DFT results

We ran Boltzmann equation in the hybrid HSE06 on Rb2HfSi3O9 in P63/m and found that its κC/(κP + κC) at room temperature (phonon BTE, HSE06) is 21.77 %, its κL,max/κL,min at room temperature (HSE06, BTE) is 1.25, its lowest principal lattice thermal conductivity κ_lat at room temperature with the HSE06 hybrid functional is 1.51 W m⁻¹ K⁻¹, its average phonon broadening relative to mode frequency at room temperature from the BTE with the HSE06 hybrid functional is 2.83 % and its orientationally averaged κph at room temperature from the BTE with HSE06 force constants is 1.64 W m⁻¹ K⁻¹.
When copper at an interstitial site in PdSe₂O₅ in C2/c (in equilibrium with the phases into which the crystal would decompose) is calculated with r2SCAN+rVV10 with HSE06 band edges (remark: further charges may be stable), the formation energy at the VBM for charge state +1 is 0.58 eV and the formation energy at the VBM for charge state 0 is 2.59 eV.